Calculated properties

Compound, Method, Remark, Result
a-Ge36Si14Se50, r²SCAN+rVV10, a learned potential made the glass; this method failed its lab check; its conductivities tend to be low, Allen-Feldman thermal conductivity (100 K) 0.164 W/(m K); Allen-Feldman thermal conductivity (150 K) 0.177 W/(m K); Allen-Feldman thermal conductivity (200 K) 0.182 W/(m K); Allen-Feldman thermal conductivity (250 K) 0.185 W/(m K); Allen-Feldman thermal conductivity (400 K) 0.188 W/(m K); Allen-Feldman thermal conductivity (500 K) 0.189 W/(m K)
a-C80B15Si5 (mass density 2.995 g cm⁻³), r²SCAN+rVV10, a learned potential made the glass; this method failed its lab check; its conductivities tend to be low, Allen-Feldman thermal conductivity (100 K) 0.425 W/(m K); Allen-Feldman thermal conductivity (150 K) 0.813 W/(m K); Allen-Feldman thermal conductivity (200 K) 1.21 W/(m K); Allen-Feldman thermal conductivity (250 K) 1.56 W/(m K); Allen-Feldman thermal conductivity (400 K) 2.31 W/(m K); Allen-Feldman thermal conductivity (500 K) 2.60 W/(m K)
a-As40Ge30Se30, r²SCAN+rVV10, a learned potential made the glass; this method failed its lab check; its conductivities tend to be low, Allen-Feldman thermal conductivity (100 K) 0.163 W/(m K); Allen-Feldman thermal conductivity (150 K) 0.176 W/(m K); Allen-Feldman thermal conductivity (200 K) 0.181 W/(m K); Allen-Feldman thermal conductivity (250 K) 0.184 W/(m K); Allen-Feldman thermal conductivity (400 K) 0.187 W/(m K); Allen-Feldman thermal conductivity (500 K) 0.188 W/(m K)
amorphous Hf93La7 oxide, r²SCAN+rVV10, a learned potential made the glass; this method failed its lab check; its conductivities tend to be low, Allen-Feldman thermal conductivity (600 K) 0.996 W/(m K)
a-Ge20Te58Se22, r²SCAN+rVV10, a learned potential made the glass; this method failed its lab check; its conductivities tend to be low, Allen-Feldman thermal conductivity (600 K) 0.124 W/(m K)
amorphous 41.8La2O3–58.2TiO2 (mol%), r²SCAN+rVV10, a learned potential made the glass; this method failed its lab check; its conductivities tend to be low, Allen-Feldman thermal conductivity (100 K) 0.401 W/(m K); Allen-Feldman thermal conductivity (150 K) 0.547 W/(m K); Allen-Feldman thermal conductivity (200 K) 0.651 W/(m K); Allen-Feldman thermal conductivity (250 K) 0.725 W/(m K); Allen-Feldman thermal conductivity (400 K) 0.840 W/(m K); Allen-Feldman thermal conductivity (500 K) 0.875 W/(m K)
amorphous 33.3Al2O3–66.7HfO2 (mol%), r²SCAN+rVV10, a learned potential made the glass; this method failed its lab check; its conductivities tend to be low, Allen-Feldman thermal conductivity (600 K) 1.12 W/(m K)
amorphous 51ZrO2–49PbO (mol%), r²SCAN+rVV10, a learned potential made the glass; this method failed its lab check; its conductivities tend to be low, Allen-Feldman thermal conductivity (100 K) 0.262 W/(m K); Allen-Feldman thermal conductivity (150 K) 0.363 W/(m K); Allen-Feldman thermal conductivity (200 K) 0.436 W/(m K); Allen-Feldman thermal conductivity (250 K) 0.487 W/(m K); Allen-Feldman thermal conductivity (400 K) 0.564 W/(m K); Allen-Feldman thermal conductivity (500 K) 0.587 W/(m K)
a-Ge13S50Te37, r²SCAN+rVV10, a learned potential made the glass; this method failed its lab check; its conductivities tend to be low, Allen-Feldman thermal conductivity (100 K) 0.119 W/(m K); Allen-Feldman thermal conductivity (150 K) 0.125 W/(m K); Allen-Feldman thermal conductivity (200 K) 0.128 W/(m K); Allen-Feldman thermal conductivity (250 K) 0.129 W/(m K); Allen-Feldman thermal conductivity (400 K) 0.131 W/(m K); Allen-Feldman thermal conductivity (500 K) 0.132 W/(m K)
amorphous 36.1La2O3–54.4ZrO2–9.5GeO2 (mol%), r²SCAN+rVV10, a learned potential made the glass; this method failed its lab check; its conductivities tend to be low, Allen-Feldman thermal conductivity (100 K) 0.413 W/(m K); Allen-Feldman thermal conductivity (150 K) 0.558 W/(m K); Allen-Feldman thermal conductivity (200 K) 0.657 W/(m K); Allen-Feldman thermal conductivity (250 K) 0.724 W/(m K); Allen-Feldman thermal conductivity (400 K) 0.823 W/(m K); Allen-Feldman thermal conductivity (500 K) 0.852 W/(m K)
amorphous As47Ge9Te44, r²SCAN+rVV10, a learned potential made the glass; this method failed its lab check; its conductivities tend to be low, Allen-Feldman thermal conductivity (600 K) 0.136 W/(m K)
amorphous 72.6TiO2–27.4Nb2O5 (mol%), r²SCAN+rVV10, a learned potential made the glass; this method failed its lab check; its conductivities tend to be low, Allen-Feldman thermal conductivity (600 K) 1.14 W/(m K)
a-B58N29C8H5 (mass density 2.771 g cm⁻³), r²SCAN+rVV10, a learned potential made the glass; this method failed its lab check; its conductivities tend to be low, Allen-Feldman thermal conductivity (600 K) 2.77 W/(m K)
a-B27N27H24Si22 (mass density 2.616 g cm⁻³), r²SCAN+rVV10, a learned potential made the glass; the glass is under strong stress; this method failed its lab check; its conductivities tend to be low, Allen-Feldman thermal conductivity (100 K) 0.417 W/(m K); Allen-Feldman thermal conductivity (150 K) 0.649 W/(m K); Allen-Feldman thermal conductivity (200 K) 0.827 W/(m K); Allen-Feldman thermal conductivity (250 K) 0.962 W/(m K); Allen-Feldman thermal conductivity (400 K) 1.21 W/(m K); Allen-Feldman thermal conductivity (500 K) 1.29 W/(m K)
amorphous 45.4ZnO–30.9GeO2–20.6WO3–3.1In2O3 (mol%), r²SCAN+rVV10, a learned potential made the glass; this method failed its lab check; its conductivities tend to be low, Allen-Feldman thermal conductivity (600 K) 0.653 W/(m K)
a-Si0.64Zr0.17Ca0.1Al0.09O1.172N0.456, r²SCAN+rVV10, a learned potential made the glass; this method failed its lab check; its conductivities tend to be low, Allen-Feldman thermal conductivity (600 K) 1.05 W/(m K)
a-Si0.81Ba0.19O0.301N1.006, r²SCAN+rVV10, a learned potential made the glass; this method failed its lab check; its conductivities tend to be low, Allen-Feldman thermal conductivity (100 K) 0.327 W/(m K); Allen-Feldman thermal conductivity (150 K) 0.503 W/(m K); Allen-Feldman thermal conductivity (200 K) 0.637 W/(m K); Allen-Feldman thermal conductivity (250 K) 0.737 W/(m K); Allen-Feldman thermal conductivity (400 K) 0.916 W/(m K); Allen-Feldman thermal conductivity (500 K) 0.979 W/(m K)
a-Ge35As31Te34, r²SCAN+rVV10, a learned potential made the glass; this method failed its lab check; its conductivities tend to be low, Allen-Feldman thermal conductivity (100 K) 0.151 W/(m K); Allen-Feldman thermal conductivity (150 K) 0.159 W/(m K); Allen-Feldman thermal conductivity (200 K) 0.163 W/(m K); Allen-Feldman thermal conductivity (250 K) 0.165 W/(m K); Allen-Feldman thermal conductivity (400 K) 0.167 W/(m K); Allen-Feldman thermal conductivity (500 K) 0.167 W/(m K)
amorphous Si85Ba15 oxynitride with 52% N, r²SCAN+rVV10, a learned potential made the glass; this method failed its lab check; its conductivities tend to be low, Allen-Feldman thermal conductivity (100 K) 0.344 W/(m K); Allen-Feldman thermal conductivity (150 K) 0.514 W/(m K); Allen-Feldman thermal conductivity (200 K) 0.642 W/(m K); Allen-Feldman thermal conductivity (250 K) 0.739 W/(m K); Allen-Feldman thermal conductivity (400 K) 0.913 W/(m K); Allen-Feldman thermal conductivity (500 K) 0.976 W/(m K)
"an amorphous solid of 20.3% PbO, 5.2% Bi2O3, 4.9% Al2O3, 69.6% SiO2 by moles", r²SCAN+rVV10, a learned potential made the glass; this method failed its lab check; its conductivities tend to be low, Allen-Feldman thermal conductivity (100 K) 0.318 W/(m K); Allen-Feldman thermal conductivity (150 K) 0.432 W/(m K); Allen-Feldman thermal conductivity (200 K) 0.514 W/(m K); Allen-Feldman thermal conductivity (250 K) 0.573 W/(m K); Allen-Feldman thermal conductivity (400 K) 0.678 W/(m K); Allen-Feldman thermal conductivity (500 K) 0.716 W/(m K)
amorphous In38Sn36Zn26 oxide, r²SCAN+rVV10, a learned potential made the glass; this method failed its lab check; its conductivities tend to be low, Allen-Feldman thermal conductivity (600 K) 0.896 W/(m K)
amorphous 79.5ZrO2–20.5Al2O3 (mol%), r²SCAN+rVV10, a learned potential made the glass; this method failed its lab check; its conductivities tend to be low, Allen-Feldman thermal conductivity (100 K) 0.489 W/(m K); Allen-Feldman thermal conductivity (150 K) 0.718 W/(m K); Allen-Feldman thermal conductivity (200 K) 0.888 W/(m K); Allen-Feldman thermal conductivity (250 K) 1.01 W/(m K); Allen-Feldman thermal conductivity (400 K) 1.21 W/(m K); Allen-Feldman thermal conductivity (500 K) 1.27 W/(m K)
amorphous 57.5HfO2–14.9Y2O3–27.6SiO2 (mol%), r²SCAN+rVV10, a learned potential made the glass; this method failed its lab check; its conductivities tend to be low, Allen-Feldman thermal conductivity (600 K) 0.875 W/(m K)
amorphous B60H34Si6 at 1.976 g/cm³, r²SCAN+rVV10, a learned potential made the glass; this method failed its lab check; its conductivities tend to be low, Allen-Feldman thermal conductivity (600 K) 1.01 W/(m K)